Task: estimate the r2SCAN+D3(BJ) result for B2NP (space group Cm) (+0.75% uniaxial strain along [010]) (remark: doubtful).
Answer: uniaxial stress (tension positive) 4.182 GPa